With r2SCAN, we obtain for trigonal ZnRu2O6 (space group P321) an avg. on-site spring constant k of Zn of 170 N/m, an avg. on-site spring constant k of Ru of 449 N/m and an avg. on-site spring constant k of O of 209 N/m.

Calculations on orthorhombic MgZr3 (space group Pmm2) with r2SCAN (remark: doubtful: the average over energy may be far from the value at the Fermi level itself, and can even change the other way) yield a near-Fermi-level density of states (DOS, window half-width ≈ 0.2 eV) of 1.051 states/eV per atom.